DFT results

| compound | space group | method | unit cell volume (Z = 2) [Å³] | volume per atom [Å³] |
|---|---|---|---|---|
| Zn4Mg3Te7 | Cm | SevenNet-l3i5 (machine-learned potential) | 887.8 | 31.71 |